Simulation summary

{Y9Lu3}[Ga8](Al12)O48:Ce by DFT (PBEsol) -> lattice constant of the host 12.079 Å
Ce:{Y12}[Sc6Al2](Al12)O48 by DFT (PBEsol) -> lattice constant of the host 12.218 Å